First-principles data

crystal & space group & system & method & remark & result \\
\hline
orthorhombic Mn$_{2}$ReCdGe$_{2}$ & Cccm & - & PBEsol & - & calculated band-gap energy 0.00 eV \\
tetragonal Ca$_{2}$Pd$_{4}$SbAs$_{3}$ & P$\bar{4}$m2 & - & r²SCAN & - & ΔH$_{f}$ -0.75 eV per atom \\
tetragonal YMnIrGe$_{2}$ & I$\bar{4}$m2 & - & r²SCAN & - & average net Bader charge per Y atom 1.71 e; average net Bader charge per Mn atom 0.66 e; average net Bader charge per Ir atom -1.25 e; average net Bader charge per Ge atom -0.56 e \\
Gd4Hf3O12 & P-1 & at 300 K & r²SCAN & - & phonon thermal conductivity along the a axis 6.9 W/(m K); lattice thermal conductivity κ$_{l}$ in the b direction 7.5 W/(m K); lattice thermal conductivity along the c axis 5.7 W/(m K) \\
monoclinic CsRb$_{2}$K$_{2}$H$_{5}$ & C2/m & - & HSE06 & - & average volume per atom 26.6 Å3/atom \\
Sc2Hf2Sn2C & I4/mmm & - & r²SCAN & - & total magnetic moment per atom 0.06 Bohr magnetons per atom \\
YIn7Ge7O24(CO4) & P1 & - & r²SCAN & - & average volume per atom 12.7 Å3/atom \\
orthorhombic CdIn$_{2}$GeN$_{4}$ & Pmn2$_{1}$ & (010) face & r²SCAN & - & surface energy γ 1.44 J/m² \\
monoclinic strontium selenite & P2$_{1}$/m & F at the O position ($\mathrm{F_{O}}$), Wyckoff position 2e at (0.83, 0.25, 0.89) & r²SCAN with HSE06 band edges & - & number of unpaired spins in charge state +1 0.00; number of unpaired spins in charge state 0 1; number of unpaired spins in charge state -1 0.00 \\
Mn$_{x}$Rh$_{1-x}$Sn$_{2}$ (x = 0.75) & I4/mcm & configurationally random alloy & r²SCAN & - & average volume per atom 20.7 Å3/atom \\
tetragonal Zr$_{2}$Se & P4/nmm & - & r²SCAN & - & second-order elastic constant C$_{11}$ 160 GPa; second-order elastic constant C$_{12}$ 78.1 GPa; second-order elastic constant C$_{13}$ 67.6 GPa; second-order elastic constant C$_{33}$ 101 GPa; second-order elastic constant C$_{44}$ 44.6 GPa; second-order elastic constant C$_{66}$ 93.5 GPa \\
tetragonal AgZn$_{2}$InTe$_{4}$ & I$\bar{4}$2m & - & r²SCAN with spin–orbit coupling & The undoped crystal's own electrons and holes change the coefficient by 10 μV/K or more up to 10¹⁸ per cm³ at 900 K, and the second set's often at heavier doping and lower temperature too. Those values hang on the gap, and on giving electrons and holes the same relaxation time. r2SCAN usually makes a gap too narrow. HSE06 gives these bands a gap of 1.28 eV & S (undoped, τ ∝ 1/DOS, 600 K) -738 μV K⁻¹; S (undoped, τ ∝ 1/DOS, 900 K) -491 μV K⁻¹ \\
monoclinic La$_{2}$MnGaO$_{6}$ & P2$_{1}$/c & at 300 kelvin & r²SCAN+U & - & phononic part of the thermal conductivity 4.2 W/(m K); k$_{L}$ (no isotope scattering) 4.2 W/(m K); lattice thermal conductivity of a polycrystal with 100 nm grains 3.0 W/(m K); lattice thermal diffusivity 1.5 mm²/s; C$_{V}$ per unit volume 2.78 MJ/(m³ K); heat-capacity-weighted anharmonic linewidth (% of frequency) 3.0 \\
orthorhombic InTi$_{2}$F$_{8}$ & Immm & - & r²SCAN & - & mean local plus induced spin moment per Ti atom 0.50 μ_B \\
monoclinic Y$_{2}$ZnInAl & P2$_{1}$/m & - & r²SCAN & - & average net Bader charge per Y atom 1.49 e; average net Bader charge per Zn atom -1.31 e; average net Bader charge per In atom -1.77 e; average net Bader charge per Al atom 0.09 e \\
hexagonal TiNbCP & P6$_{3}$mc & - & r²SCAN & - & second-order elastic constant C$_{11}$ 368 GPa; second-order elastic constant C$_{12}$ 116 GPa; second-order elastic constant C$_{13}$ 143 GPa; second-order elastic constant C$_{33}$ 408 GPa; second-order elastic constant C$_{44}$ 199 GPa \\
Ca2(SO4)2·H2O & P31 & - & r²SCAN & - & n-type DOS effective mass 0.62 m_e; N$_{C}$ (300 K) 1.2e+19 cm^-3; energy separation between the two lowest conduction bands 0.57 eV; m$_{dh}$* 24 m_e; valence-band effective DOS at 300 K 2.9e+21 cm^-3; splitting of the top two valence bands 0.00 eV \\
monoclinic KZnAlS$_{3}$ & Cc & - & r²SCAN & - & K$_{0}$ 55 GPa \\
monoclinic MgBe$_{2}$Te$_{3}$ & Cc & Be interstitial ($\mathrm{Be_{i}}$), under the most favorable growth conditions for the defect & r²SCAN+rVV10 with HSE06 band edges & further charges may be stable & formation energy (charge +1, Fermi level at VBM) 2.03 eV; formation energy (charge 0, Fermi level at VBM) 3.73 eV; formation energy (charge -1, Fermi level at VBM) 6.13 eV; formation energy (charge -2, Fermi level at VBM) 8.08 eV \\
orthorhombic ZnPt$_{3}$O$_{6}$ & Cmmm & - & r²SCAN & - & hole–LO-phonon Fröhlich coupling α$_{h}$ 0.960; hole polaron stabilization energy 29 meV; polaronic hole mass 1.1 m_e; mean longitudinal optical phonon energy 31 meV \\
La5Cu6 & Cmmm & - & r²SCAN & - & G-modulus 11.2 GPa; Young modulus 31.3 GPa; Poisson ratio 0.40; density 6.79 g/cm³; modulus of hydrostatic compression 49.7 GPa; universal elastic anisotropy index 0.79 \\
orthorhombic Ca$_{3}$AsN & Pnma & holes & r²SCAN with spin–orbit coupling & - & absolute Seebeck coefficient S(T = 600 K) at doping level N = 1e+18 cm⁻³ 566 μV K⁻¹; absolute Seebeck coefficient S(T = 600 K) at doping level N = 1e+19 cm⁻³ 371 μV K⁻¹; absolute Seebeck coefficient S(T = 600 K) at doping level N = 1e+20 cm⁻³ 196 μV K⁻¹; absolute Seebeck coefficient S(T = 600 K) at doping level N = 1e+21 cm⁻³ 71 μV K⁻¹ \\
orthorhombic aluminum niobate & Cmmm & - & PBEsol & - & electron effective mass 0.84 m_e \\
monoclinic MnNbTe$_{4}$ & P2/m & - & r²SCAN with spin–orbit coupling & - & spin-only saturation magnetization μ₀M_s 0.29 T \\